## NiAs-type MnSb
DFT-r2SCAN results
real part of the relative permittivity at 633 nm: -4.6
imaginary part of the dielectric function at 633 nm: 13